Simulation summary

According to r2SCAN meta-GGA, Ta₃W₂Mo [P2/m, No. 10] has a mean atomic volume of 16.8 Å³ per atom.